Computed values

compound; space group; case; theory; remark; result; lab value
Fm-3m CaF2(111)/R3m InSe(0001) heterostructure; -; -; r2SCAN+rVV10 with HSE06 band edges; -; "valence offset (film less substrate) -3.58 eV; conduction offset (film less substrate) 4.79 eV"; -
monoclinic La4Zn5P; P2/m; -; DFT-r2SCAN; -; energy of formation -0.63 eV per atom; -
trigonal CaCd2As2; P-3m1; -; DFT-r2SCAN; -; "shear modulus 32.8 GPa; Young's modulus 82.2 GPa; Poisson ratio 0.25; density 5.69 g/cm³; hydrostatic bulk modulus 55.0 GPa; universal anisotropy index 0.09"; density 5.74 g/cm³ (CaAl2Si2 type, X-ray density, X-ray diffraction)
NaK2I3; P-3m1; -; PET-OMat-S (machine-learned potential); -; lowest optical phonon at the zone centre (negative if imaginary) 37.68 cm⁻¹; -
YScAlN3; P3m1; +0.8% uniaxial strain along [1-100]; DFT-PBEsol; -; volume 11.3 Å³ per atom; -
Li2Ca4SiTe3; Pmmn; -; DFT-r2SCAN; -; "density 3.54 g/cm³; energy above competing phases 85 meV/atom; cohesive energy 3.53 eV/atom"; -
monoclinic Sr3Zn2As2S2; C2/c; -; DFT-HSE06; -; calculated least direct gap 2.39 eV; -
monoclinic Ta4Nb2In3C3; C2/c; -; DFT-r2SCAN; -; "mean Bader basin volume (Ta) 14.6 Å³; mean Bader basin volume (Nb) 14.2 Å³; mean Bader basin volume (In) 22.3 Å³; mean Bader basin volume (C) 11.2 Å³"; -
crystalline V3TaN4 on amorphous Al2O3 with 2 O/nm² between them; -; -; DFT-r2SCAN; "a learned potential made the glass; this method failed its lab check"; effective work function 4.511 eV; -
hexagonal Y2NiSb2; P6_3/mmc; -; DFT-r2SCAN; -; "plasma frequency 1.73 eV; rms Fermi velocity 3.81 ×10⁵ m/s; resistivity times mean free path 68.4 ×10⁻¹⁶ Ω m²; lowest plasma frequency 1.37 eV; highest plasma frequency 1.88 eV; resistivity times mean free path along best axis 61.4 ×10⁻¹⁶ Ω m²"; -
monoclinic Hf2ZrTiO8; C2/m; -; G0W0+BSE; -; "binding energy of the lowest direct exciton 0.597 eV; refractive index at 589 nm with excitons 2.175"; -
orthorhombic Hf3ZrCo; Cmmm; -; DFT-r2SCAN; -; "colour CIELAB (L*) 79; colour CIELAB (a*) 0.00; colour CIELAB (b*) 1; colour CIELAB (C*) 1"; -